Calculated properties

W7Mo (space group C2/m) | PBE | unit cell volume (16 atoms) 258.0 Å³
KZnMnF₆ (space group Fddd) | r2SCAN | conventional cell volume (144 atoms) 1989 Å³ | volume per atom 13.81 Å³
NbCo₃P₂ (space group Pm) | r²SCAN+rVV10 | unit-cell volume (42 atoms) 487.2 Å³ | volume per atom 11.60 Å³
Nd₂CuAlO₆ (space group P2₁/c) | r2SCAN | unit cell volume 221.6 Å³ | number of formula units Z 2
Li3B5O9 (space group C2) | r2SCAN | conventional cell volume (34 atoms) 410.0 Å³
NbWCO (space group P3m1) | PET-OMAD-S (machine-learned potential) | unit cell volume 50.16 Å³ | number of formula units Z 1
CdHgSe₂ (space group R3m) | PBEsol | volume of the unit cell (hexagonal axes) 683.6 Å³ | number of atoms in the cell 24
CuMg2InW4O16 (space group P2/c) | HSE06 | unit-cell volume (Z = 2) 545.8 Å³
NbMoSi₄ (space group Cmmm) | PBEsol | unit cell volume 166.3 Å³ | number of formula units Z 2
Li₄OI₂ (space group I4/mmm) | PBEsol | unit-cell volume 250.1 Å³ | number of formula units Z 2
Ba₅GaBi₂ (space group I4/mcm) | r2SCAN | conventional cell volume 1379 Å³ | number of formula units Z 4 | volume per atom 43.09 Å³
InGa₆P₇ (space group I4̄m2) | GFN1-xTB (tight binding) | cell volume (Z = 2) 639.1 Å³